First-principles data

Cu2CdSnSeS3 in Cm, electrons by r2SCAN with spin–orbit coupling (remark: The undoped crystal's own electrons and holes change the coefficient by 10 μV/K or more up to 10¹⁸ per cm³ at 600 K and up to 10¹⁹ at 900 K, and the second set's often at heavier doping and lower temperature too. Those values hang on the gap, and on giving electrons and holes the same relaxation time. r2SCAN usually makes a gap too narrow. HSE06 gives these bands a gap of 0.97 eV) -> Seebeck coefficient S at T = 300 K and doping concentration 1e+18 cm⁻³ -176 uV/K, Seebeck coefficient S at T = 300 K and doping concentration 1e+19 cm⁻³ -65 uV/K, Seebeck coefficient S at T = 300 K and doping concentration 1e+20 cm⁻³ -26 uV/K
SnAg3Y3S8 in R-3m, holes by r2SCAN with spin–orbit coupling (remark: The undoped crystal's own electrons and holes change the coefficient by 10 μV/K or more up to 10¹⁹ per cm³ at 600 K and up to 10²⁰ at 900 K, and the second set's often at heavier doping and lower temperature too. Those values, of which some even have their sign reversed, hang on the gap, and on giving electrons and holes the same relaxation time. r2SCAN usually makes a gap too narrow. HSE06 gives these bands a gap of 1.05 eV) -> Seebeck coefficient S at T = 300 K and doping concentration 1e+18 cm⁻³ 592 uV/K, Seebeck coefficient S at T = 300 K and doping concentration 1e+19 cm⁻³ 395 uV/K, Seebeck coefficient S at T = 300 K and doping concentration 1e+20 cm⁻³ 207 uV/K, Seebeck coefficient S at T = 300 K and doping concentration 1e+21 cm⁻³ 46 uV/K
Zr3HfO8 in I-42m, holes by r2SCAN with spin–orbit coupling -> Seebeck coefficient S at T = 300 K and doping concentration 1e+18 cm⁻³ 770 uV/K, Seebeck coefficient S at T = 300 K and doping concentration 1e+19 cm⁻³ 572 uV/K, Seebeck coefficient S at T = 300 K and doping concentration 1e+20 cm⁻³ 375 uV/K, Seebeck coefficient S at T = 300 K and doping concentration 1e+21 cm⁻³ 189 uV/K
CdMgTe2 in Cm, holes by HSE06 with spin–orbit coupling -> Seebeck coefficient S at T = 300 K and doping concentration 1e+18 cm⁻³ 502 uV/K, Seebeck coefficient S at T = 300 K and doping concentration 1e+19 cm⁻³ 307 uV/K, Seebeck coefficient S at T = 300 K and doping concentration 1e+20 cm⁻³ 134 uV/K, Seebeck coefficient S at T = 300 K and doping concentration 1e+21 cm⁻³ 36 uV/K
SnLi2F6 in P4_2/mnm, conduction electrons by r2SCAN with spin–orbit coupling -> Seebeck coefficient S at T = 300 K and doping concentration 1e+18 cm⁻³ -463 uV/K, Seebeck coefficient S at T = 300 K and doping concentration 1e+19 cm⁻³ -269 uV/K, Seebeck coefficient S at T = 300 K and doping concentration 1e+20 cm⁻³ -102 uV/K
In3GaO6 in Ia-3, holes by r2SCAN with spin–orbit coupling -> Seebeck coefficient S at T = 300 K and doping concentration 1e+18 cm⁻³ 775 uV/K, Seebeck coefficient S at T = 300 K and doping concentration 1e+19 cm⁻³ 576 uV/K, Seebeck coefficient S at T = 300 K and doping concentration 1e+20 cm⁻³ 378 uV/K, Seebeck coefficient S at T = 300 K and doping concentration 1e+21 cm⁻³ 183 uV/K
Nb2CaF12 in C2, conduction electrons by r2SCAN with spin–orbit coupling (remark: The electrons are so heavy that they may hop rather than move in bands, which the calculation assumes) -> Seebeck coefficient S at T = 300 K and doping concentration 1e+18 cm⁻³ -794 uV/K, Seebeck coefficient S at T = 300 K and doping concentration 1e+19 cm⁻³ -596 uV/K, Seebeck coefficient S at T = 300 K and doping concentration 1e+20 cm⁻³ -397 uV/K, Seebeck coefficient S at T = 300 K and doping concentration 1e+21 cm⁻³ -196 uV/K
CrAg3O4Cl in P4/nmm, holes by HSE06 with spin–orbit coupling -> Seebeck coefficient S at T = 300 K and doping concentration 1e+18 cm⁻³ 671 uV/K, Seebeck coefficient S at T = 300 K and doping concentration 1e+19 cm⁻³ 473 uV/K, Seebeck coefficient S at T = 300 K and doping concentration 1e+20 cm⁻³ 277 uV/K, Seebeck coefficient S at T = 300 K and doping concentration 1e+21 cm⁻³ 93 uV/K
InS in Pnnm, electrons by r2SCAN with spin–orbit coupling -> Seebeck coefficient S at T = 300 K and doping concentration 1e+18 cm⁻³ -442 uV/K, Seebeck coefficient S at T = 300 K and doping concentration 1e+19 cm⁻³ -248 uV/K, Seebeck coefficient S at T = 300 K and doping concentration 1e+20 cm⁻³ -91 uV/K
MgB4 in Pnma, conduction electrons by r2SCAN with spin–orbit coupling (remark: The undoped crystal's own electrons and holes change the coefficient by 10 μV/K or more up to 10¹⁹ per cm³ at 600 K and up to 10¹⁹ at 900 K, and the second set's often at heavier doping and lower temperature too. Those values, of which some even have their sign reversed, hang on the gap, and on giving electrons and holes the same relaxation time. r2SCAN usually makes a gap too narrow. HSE06 gives these bands a gap of 0.67 eV) -> Seebeck coefficient S at T = 300 K and doping concentration 1e+18 cm⁻³ -563 uV/K, Seebeck coefficient S at T = 300 K and doping concentration 1e+19 cm⁻³ -366 uV/K, Seebeck coefficient S at T = 300 K and doping concentration 1e+20 cm⁻³ -179 uV/K, Seebeck coefficient S at T = 300 K and doping concentration 1e+21 cm⁻³ -47 uV/K
ScAgBa2O4 in P4/mmm, conduction electrons by r2SCAN with spin–orbit coupling -> Seebeck coefficient S at T = 300 K and doping concentration 1e+18 cm⁻³ -629 uV/K, Seebeck coefficient S at T = 300 K and doping concentration 1e+19 cm⁻³ -431 uV/K, Seebeck coefficient S at T = 300 K and doping concentration 1e+20 cm⁻³ -238 uV/K, Seebeck coefficient S at T = 300 K and doping concentration 1e+21 cm⁻³ -73 uV/K
Pt5InAs in P4/mmm, electrons by r2SCAN with spin–orbit coupling (remark: The undoped crystal's own electrons and holes change the coefficient by 10 μV/K or more up to 10²¹ per cm³ at 300 K, up to 10²¹ at 600 K and up to 10²¹ at 900 K, and the second set's often at heavier doping and lower temperature too. Those values hang on the overlap, and on giving electrons and holes the same relaxation time. r2SCAN can close a real gap. HSE06 gives these bands no gap) -> Seebeck coefficient S at T = 300 K and doping concentration 1e+18 cm⁻³ -3 uV/K, Seebeck coefficient S at T = 300 K and doping concentration 1e+19 cm⁻³ -3 uV/K, Seebeck coefficient S at T = 300 K and doping concentration 1e+20 cm⁻³ -3 uV/K, Seebeck coefficient S at T = 300 K and doping concentration 1e+21 cm⁻³ -8 uV/K
Cs2LiYB6H24 in Fm-3, conduction electrons by r2SCAN with spin–orbit coupling -> Seebeck coefficient S at T = 300 K and doping concentration 1e+18 cm⁻³ -685 uV/K, Seebeck coefficient S at T = 300 K and doping concentration 1e+19 cm⁻³ -487 uV/K, Seebeck coefficient S at T = 300 K and doping concentration 1e+20 cm⁻³ -292 uV/K, Seebeck coefficient S at T = 300 K and doping concentration 1e+21 cm⁻³ -115 uV/K
AuK3Ge4 in Pmmn, conduction electrons by HSE06 with spin–orbit coupling -> Seebeck coefficient S at T = 300 K and doping concentration 1e+18 cm⁻³ -490 uV/K, Seebeck coefficient S at T = 300 K and doping concentration 1e+19 cm⁻³ -296 uV/K, Seebeck coefficient S at T = 300 K and doping concentration 1e+20 cm⁻³ -136 uV/K, Seebeck coefficient S at T = 300 K and doping concentration 1e+21 cm⁻³ -36 uV/K
gamma-WO3, holes by HSE06 with spin–orbit coupling -> Seebeck coefficient S at T = 300 K and doping concentration 1e+18 cm⁻³ 728 uV/K, Seebeck coefficient S at T = 300 K and doping concentration 1e+19 cm⁻³ 530 uV/K, Seebeck coefficient S at T = 300 K and doping concentration 1e+20 cm⁻³ 332 uV/K, Seebeck coefficient S at T = 300 K and doping concentration 1e+21 cm⁻³ 144 uV/K
Be3ZnO4 in I-42m, holes by r2SCAN with spin–orbit coupling -> Seebeck coefficient S at T = 300 K and doping concentration 1e+18 cm⁻³ 676 uV/K, Seebeck coefficient S at T = 300 K and doping concentration 1e+19 cm⁻³ 478 uV/K, Seebeck coefficient S at T = 300 K and doping concentration 1e+20 cm⁻³ 284 uV/K, Seebeck coefficient S at T = 300 K and doping concentration 1e+21 cm⁻³ 124 uV/K
PaRb2F7 in C2/c, holes by r2SCAN with spin–orbit coupling (remark: The holes are so heavy that they may hop rather than move in bands, which the calculation assumes) -> Seebeck coefficient S at T = 300 K and doping concentration 1e+18 cm⁻³ 736 uV/K, Seebeck coefficient S at T = 300 K and doping concentration 1e+19 cm⁻³ 537 uV/K, Seebeck coefficient S at T = 300 K and doping concentration 1e+20 cm⁻³ 339 uV/K, Seebeck coefficient S at T = 300 K and doping concentration 1e+21 cm⁻³ 141 uV/K
Li4CaB2O6 in Pnnm, conduction electrons by HSE06 with spin–orbit coupling -> Seebeck coefficient S at T = 300 K and doping concentration 1e+18 cm⁻³ -437 uV/K, Seebeck coefficient S at T = 300 K and doping concentration 1e+19 cm⁻³ -244 uV/K, Seebeck coefficient S at T = 300 K and doping concentration 1e+20 cm⁻³ -86 uV/K
Mg2BaSi2 in I4/mmm, conduction electrons by r2SCAN with spin–orbit coupling (remark: The undoped crystal's own electrons and holes change the coefficient by 10 μV/K or more up to 10²¹ per cm³ at 300 K, up to 10²¹ at 600 K and up to 10²¹ at 900 K, and the second set's often at heavier doping and lower temperature too. Those values, of which some even have their sign reversed, hang on the overlap, and on giving electrons and holes the same relaxation time. r2SCAN can close a real gap. HSE06 gives these bands no gap) -> Seebeck coefficient S at T = 300 K and doping concentration 1e+18 cm⁻³ 2 uV/K, Seebeck coefficient S at T = 300 K and doping concentration 1e+19 cm⁻³ 2 uV/K, Seebeck coefficient S at T = 300 K and doping concentration 1e+20 cm⁻³ 1 uV/K, Seebeck coefficient S at T = 300 K and doping concentration 1e+21 cm⁻³ -22 uV/K
ScMg2SbO6 in R3, holes by r2SCAN with spin–orbit coupling -> Seebeck coefficient S at T = 300 K and doping concentration 1e+18 cm⁻³ 799 uV/K, Seebeck coefficient S at T = 300 K and doping concentration 1e+19 cm⁻³ 601 uV/K, Seebeck coefficient S at T = 300 K and doping concentration 1e+20 cm⁻³ 403 uV/K, Seebeck coefficient S at T = 300 K and doping concentration 1e+21 cm⁻³ 210 uV/K
AlSiSe3 in P-31m, holes by HSE06 with spin–orbit coupling -> Seebeck coefficient S at T = 300 K and doping concentration 1e+18 cm⁻³ 673 uV/K, Seebeck coefficient S at T = 300 K and doping concentration 1e+19 cm⁻³ 475 uV/K, Seebeck coefficient S at T = 300 K and doping concentration 1e+20 cm⁻³ 277 uV/K, Seebeck coefficient S at T = 300 K and doping concentration 1e+21 cm⁻³ 86 uV/K
UCd2O5 in C2/c, conduction electrons by r2SCAN with spin–orbit coupling (remark: The electrons are so heavy that they may hop rather than move in bands, which the calculation assumes) -> Seebeck coefficient S at T = 300 K and doping concentration 1e+18 cm⁻³ -799 uV/K, Seebeck coefficient S at T = 300 K and doping concentration 1e+19 cm⁻³ -601 uV/K, Seebeck coefficient S at T = 300 K and doping concentration 1e+20 cm⁻³ -402 uV/K, Seebeck coefficient S at T = 300 K and doping concentration 1e+21 cm⁻³ -198 uV/K
NaGeTaO5 in C2/c, holes by r2SCAN with spin–orbit coupling (remark: The holes are so heavy that they may hop rather than move in bands, which the calculation assumes) -> Seebeck coefficient S at T = 300 K and doping concentration 1e+18 cm⁻³ 757 uV/K, Seebeck coefficient S at T = 300 K and doping concentration 1e+19 cm⁻³ 559 uV/K, Seebeck coefficient S at T = 300 K and doping concentration 1e+20 cm⁻³ 361 uV/K, Seebeck coefficient S at T = 300 K and doping concentration 1e+21 cm⁻³ 168 uV/K
BaSe2 in C2/c, conduction electrons by HSE06 with spin–orbit coupling -> Seebeck coefficient S at T = 300 K and doping concentration 1e+18 cm⁻³ -603 uV/K, Seebeck coefficient S at T = 300 K and doping concentration 1e+19 cm⁻³ -413 uV/K, Seebeck coefficient S at T = 300 K and doping concentration 1e+20 cm⁻³ -247 uV/K, Seebeck coefficient S at T = 300 K and doping concentration 1e+21 cm⁻³ -76 uV/K